{"formula": "HfSi3C4", "sg": "Amm2, orthorhombic", "xc": "GFN1-xTB (tight binding)", "remark": "doubtful", "hole mass (harmonic mean over directions) [m_e]": 2.494}
{"formula": "ZnSiAsP", "sg": "I212121, orthorhombic", "case": "free holes", "xc": "r2SCAN+SOC", "Seebeck coefficient at 900 K (doping 1e+18 per cm³) [μV/K]": 678, "Seebeck coefficient at 900 K (doping 1e+19 per cm³) [μV/K]": 481, "Seebeck coefficient at 900 K (doping 1e+20 per cm³) [μV/K]": 291, "Seebeck coefficient at 900 K (doping 1e+21 per cm³) [μV/K]": 133}